DFT results

Q: What does r²SCAN+rVV10 give for Cs3K2AuBi2 intermetallic [R-3m]?
A: The electron mass (in the ab plane) is 0.23 m_e and the electron mass (along c) is 0.15 m_e.

Task: estimate the r²SCAN+rVV10 result for Ir2AsO5 [C2/m].
Answer: volume 12.1 Å³/atom

Task: estimate the r²SCAN+rVV10 result for the Fd-3m magnesium orthogermanate (110)/Fd-3m zinc gallate (110) interface.
Answer: work of separation 4.07 J/m², shortest distance across 1.77 Å and interface dipole -0.420 eV

Task: estimate the r²SCAN+rVV10 result for Ac2SiCl2 [P-3m1].
Answer: mean Bader charge (Ac) 1.90 e, mean Bader charge (Si) -2.12 e and mean Bader charge (Cl) -0.84 e

Task: estimate the DFT (r2SCAN) result for Sr3CaPd8 intermetallic [R3m].
Answer: nearest neighbours (Pd–Pd) 2.74 Å, nearest neighbours (Sr–Pd) 3.19 Å and nearest neighbours (Ca–Pd) 3.20 Å

Task: estimate the DFT (r2SCAN) result for CdPb3Se2Te2 [R-3m].
Answer: volume 30.2 Å³/atom

Task: estimate the HISS result for BeCd5S4Se2 [Cm].
Answer: calculated smallest direct gap 2.515 eV

Task: estimate the DFT (r2SCAN) result for ZrMn3Zn9 intermetallic [C2/m].
Answer: calculated band gap 0.00 eV

Task: estimate the DFT (r2SCAN) result for Si20S53Te27 glass (remark: a learned potential made the glass).
Answer: static dielectric constant 10.036

Task: estimate the isotropic Eliashberg theory in r²SCAN result for AlHf2C MAX phase.
Answer: superconducting temperature by isotropic Eliashberg theory 0.0 K

Q: What does DFT (r2SCAN) give for the (10-10) face of hafnium platinum carbide (Hf3PtC2) [P63/mmc]?
A: The surface energy is 1.98 J/m2.

Task: estimate the r²SCAN with spin–orbit coupling result for CoNiRhIr [R3m].
Answer: magnetic anisotropy constant 3.62 MJ/m³ and magnetic anisotropy energy 0.57 meV per magnetic atom

Task: estimate the hybrid DFT (HSE06) result for MgLaSn2 intermetallic [P4/mmm].
Answer: lowest optical phonon at the zone centre (negative if imaginary) 64.79 cm⁻¹

Task: estimate the r²SCAN+rVV10 shifted to the HSE06 gap result for KNa2AgCl4 [Cmcm].
Answer: onset of direct absorption at 1 per μm 4.74 eV, calculated onset above band gap 0.07 eV, onset of direct absorption at 10 per μm 7.11 eV, direct absorption at 589 nm 0.00 per μm and efficiency of an ideal solar cell 0.5 μm thick by direct absorption 0.0 %

Task: estimate the DFT (r2SCAN) result for Zr2Zn3Al3 [Pmmm].
Answer: mean Bader basin volume (Zr) 15.6 Å³, mean Bader basin volume (Zn) 17.5 Å³ and mean Bader basin volume (Al) 16.4 Å³

Task: estimate the DFT (r2SCAN) result for titanium gold aluminum carbide (Ti4AuAlC2) [P-6m2].
Answer: formation energy -0.76 eV/atom

Q: What does DFT (r2SCAN) give for Mg4Ni3Sn8 intermetallic [P-4m2]?
A: The plasma frequency is 4.82 eV, the rms Fermi velocity is 6.32 ×10⁵ m/s, the resistivity times mean free path is 14.0 ×10⁻¹⁶ Ω m², the lowest plasma frequency is 3.52 eV, the highest plasma frequency is 5.35 eV and the resistivity times mean free path along best axis is 11.3 ×10⁻¹⁶ Ω m².

Task: estimate the DFT (r2SCAN) result for CaAgAs [Pnma] (at 300 K).
Answer: lattice thermal conductivity 1.3 W/(m K), isotopically pure lattice thermal conductivity 1.3 W/(m K), lattice thermal conductivity in 100 nm grains 1.0 W/(m K), lattice thermal diffusivity 0.71 mm²/s, isochoric heat capacity 1.86 MJ/(m³ K) and heat capacity weighted anharmonic linewidth percent of frequency 3.7

Q: What does DFT (r2SCAN) give for Ti4Ga5Sn intermetallic [P4/m]?
A: The states at the Fermi level per eV per atom of its element (Ti 3d) is 0.71, the states at the Fermi level per eV per atom of its element (Ga 4s) is 0.027, the states at the Fermi level per eV per atom of its element (Ga 4p) is 0.10, the states at the Fermi level per eV per atom of its element (Sn 5s) is 0.022 and the states at the Fermi level per eV per atom of its element (Sn 5p) is 0.10.

Task: estimate the DFT (LDA) result for Zn2MgS2Se [P3m1].
Answer: calculated band gap 1.49 eV

Task: estimate the hybrid DFT (HSE06) result for Sn2Sr2SeS3 [Cm].
Answer: calculated band gap 0.62 eV

Q: What does G0W0@r²SCAN give for HfGeSi [Cmcm] (start: r²SCAN)?
A: The lifetime of electrons at 2 eV by G0W0 is 15.5 fs, the inelastic mean free path of electrons at 2 eV by G0W0 is 8.0 nm, the lifetime of holes at 2 eV by G0W0 is 17.1 fs, the inelastic mean free path of holes at 2 eV by G0W0 is 9.7 nm and the inelastic mean free path of electrons at 5 eV by G0W0 is 1.6 nm.

Q: What does r²SCAN with spin–orbit coupling give for holes in SrCaLaSbO6 [Pc] (remark: The holes are so heavy that they may hop rather than move in bands, which the calculation assumes)?
A: The Seebeck coefficient at 300 K (doping 1e+18 per cm³) is 748 μV/K, the Seebeck coefficient at 300 K (doping 1e+19 per cm³) is 550 μV/K, the Seebeck coefficient at 300 K (doping 1e+20 per cm³) is 353 μV/K and the Seebeck coefficient at 300 K (doping 1e+21 per cm³) is 166 μV/K.

Q: What does r²SCAN shifted to the HSE06 gap give for Sr3ScB3O9 [R-3]?
A: The refractive index at 589 nm (across c) is 1.74 and the refractive index at 589 nm (along c) is 1.76.

Task: estimate the DFT (r2SCAN) result for BaBePH [P3m1].
Answer: lattice constant a 4.021 Å, lattice constant c 4.977 Å, density 4.250 g/cm³, mean distance to the nearest neighbour 1.926 Å and mean distance from P to its 3 nearest neighbours 2.353 Å

Q: What does r²SCAN+rVV10 give for C12H12CoN10O2 [Aea2]?
A: The site moments (Co) is 2.57 μB.

Q: What does r²SCAN+U give for MgCo2P2O8 [P21/c] (T = 300 K)?
A: The lattice thermal conductivity (a) is 5.7 W/(m K), the lattice thermal conductivity (b) is 3.5 W/(m K) and the lattice thermal conductivity (c) is 5.6 W/(m K).

Q: What does r²SCAN+rVV10 give for cesium palladium hydride (Cs2PdH4) [P42/mnm]?
A: The elastic constant (C11) is 24.2 GPa, the elastic constant (C12) is 10.7 GPa, the elastic constant (C13) is 9.8 GPa, the elastic constant (C33) is 17.6 GPa, the elastic constant (C44) is 3.8 GPa and the elastic constant (C66) is 5.6 GPa.

Task: estimate the MACE-MPA-0 (machine-learned potential) result for Pd9NiAg2 intermetallic [P4/mmm].
Answer: volume 15.5 Å³/atom

Task: estimate the r²SCAN+rVV10 result for C24H42Br2N2S2Si2 [P-1].
Answer: energy above hull 180 meV/atom, cohesive energy 4.32 eV/atom and density 1.51 g/cm³

Task: estimate the DFT (r2SCAN) result for MnCo4Ga3 intermetallic [Pmmm].
Answer: plasma frequency 3.38 eV, rms Fermi velocity 3.91 ×10⁵ m/s, resistivity times mean free path 18.1 ×10⁻¹⁶ Ω m², lowest plasma frequency 2.32 eV, highest plasma frequency 3.94 eV and resistivity times mean free path along best axis 13.3 ×10⁻¹⁶ Ω m²

Task: estimate the r²SCAN+rVV10 result for FrPH2 [Pmmn].
Answer: electron density of states mass 0.39 m_e, effective density of conduction states at 300 K 6.1e+18 per cm³, distance to the next conduction band 0.00 eV, hole mass 0.82 m_e, hole density of states mass 1.7 m_e and effective density of valence states at 300 K 5.8e+19 per cm³